At the r2SCAN+rVV10 with HSE06 band edges level, erbium replacing barium in BaMg2Sb2 (space group P-3m1, no. 164) (at the allowed chemical potentials that minimize its formation energy) shows a defect formation enthalpy with the Fermi energy at midgap of 0.39 eV.